r2SCAN+U shifted to the HSE06 gap predicts that Bi2FeSnO6 in P21/c, #14 has a refractive index for 589 nm light polarised parallel to the b-axis of 2.46, a n (λ = 589 nm, E at 17° to c) of 2.51 and an index of refraction at 589 nm along a principal axis tilted 17° from a of 2.53.
r2SCAN+rVV10 shifted to the HSE06 gap predicts that C20H16N2O2 in P-1, #2 has an index of refraction at 589 nm along a principal axis tilted 47° from a of 1.55, a n (λ = 589 nm, E at 23° to c) of 2.04 and an index of refraction at 589 nm along a principal axis tilted 45° from a of 2.52.